First-principles data

Within PET-MAD-S 1.6 (machine-learned potential), rock-salt PbSe (Fm-3m) is found to have a unit cell volume (8 atoms) of 236.8 Å³.
hexagonal WMoP₂I₂ (P6̄m2, no. 187) was studied in PBE+D3(BJ), where its conventional cell volume (6 atoms) equals 116.7 Å³.
KLiSb<sub>2</sub>Cl<sub>8</sub> (P-1) was studied in r2SCAN+rVV10, where its unit-cell volume equals 338.6 Å³, its number of formula units Z equals 1 and its volume per atom equals 28.22 Å³.
Within SevenNet-l3i5 (machine-learned potential), Zr<sub>2</sub>NiZnGe<sub>2</sub> (Immm) is found to have a volume of the unit cell of 200.5 Å³ and a number of formula units Z of 2.
chalcopyrite Ga<sub>2</sub>AsP (I-42d) was studied in r2SCAN, where its volume of the conventional unit cell equals 343.0 Å³, its number of atoms in the cell equals 16 and its volume per atom equals 21.44 Å³.
MgTeO<sub>4</sub> (P2/c) was studied in r2SCAN, where its unit cell volume (12 atoms) equals 131.3 Å³.
Ni<sub>2</sub>Ag<sub>2</sub>In<sub>5</sub>Bi (P3m1) was studied in PET-OMat-S (machine-learned potential), where its volume of the unit cell equals 217.9 Å³, its number of atoms in the cell equals 10 and its volume per atom equals 21.79 Å³.
Within LDA, SrYAl2Ga2 (Imm2) is found to have a volume of the conventional unit cell (Z = 2) of 239.5 Å³ and a volume per atom of 19.96 Å³.
AgBS<sub>2</sub> (P2<sub>1</sub>) was studied in PBEsol, where its unit cell volume equals 142.5 Å³ and its number of atoms in the cell equals 8.
Within r2SCAN, Ti6CN3 (P21/m) is found to have a unit cell volume of 222.7 Å³ and a number of atoms in the cell of 20.
Within r2SCAN, Zr<sub>2</sub>NiPt (Pmc2<sub>1</sub>) is found to have a conventional cell volume (Z = 2) of 143.6 Å³.
Zn<sub>2</sub>SnSiO<sub>6</sub> (R3) was studied in r2SCAN, where its cell volume (hexagonal axes, 30 atoms) equals 295.1 Å³.
rhombohedral Au1 Sr2 Te1 (R3̄m) was studied in r2SCAN+rVV10, where its unit cell volume (hexagonal axes, Z = 3) equals 414.1 Å³.
Within r2SCAN, trigonal K4 O6 S1 Se1 (P3m1) is found to have a unit cell volume of 220.8 Å³, a number of formula units Z of 1 and a volume per atom of 18.40 Å³.
Within HSE06, BaMgN<sub>12</sub> (F222) is found to have a volume of the unit cell (56 atoms) of 800.7 Å³.
Within r2SCAN, Al<sub>3</sub>BS<sub>6</sub> (P1) is found to have a volume of the unit cell of 193.6 Å³, a number of atoms in the cell of 10 and a volume per atom of 19.36 Å³.
Within PBEsol, Ba<sub>2</sub>LaAg<sub>3</sub>O<sub>6</sub> (P4/mmm) is found to have a cell volume V (Z = 1) of 206.9 Å³ and a volume per atom of 17.24 Å³.
Within SG4, SrPd2SiAs (I4mm) is found to have a unit cell volume of 185.1 Å³ and a number of atoms in the cell of 10.
Within PET-MAD-S 1.6 (machine-learned potential), BaAgBi (P6<sub>3</sub>/mmc) is found to have a volume of the conventional unit cell of 200.2 Å³, a number of formula units Z of 2 and a volume per atom of 33.36 Å³.
Within r2SCAN, TiNi<sub>2</sub> (I4/mmm) is found to have a cell volume V (6 atoms) of 72.96 Å³.
Within r2SCAN, Na<sub>3</sub>VO<sub>4</sub> (Pmn2<sub>1</sub>) is found to have a volume of the unit cell (Z = 2) of 233.9 Å³ and a volume per atom of 14.62 Å³.
Within r2SCAN, Fe<sub>13</sub>Ge<sub>3</sub> (Pm-3m) is found to have a unit-cell volume (Z = 1) of 192.6 Å³.
Within r2SCAN, ScHfCu<sub>2</sub> (I4/mmm) is found to have a unit cell volume of 134.4 Å³ and a number of atoms in the cell of 8.
LiPtNiGa (F-43m) was studied in LDA, where its unit cell volume equals 191.8 Å³ and its number of formula units Z equals 4.